{"formula": "orthorhombic Mo3 Ta1 Ti2", "sg": "Cmmm", "xc": "r²SCAN", "second-order elastic constant C44 [GPa]": 19.7, "second-order elastic constant C55 [GPa]": 23.7, "second-order elastic constant C66 [GPa]": 49.9}
{"formula": "tetragonal Al1 Rh6 V1", "sg": "P4/mmm", "xc": "r²SCAN", "K0 [GPa]": 260}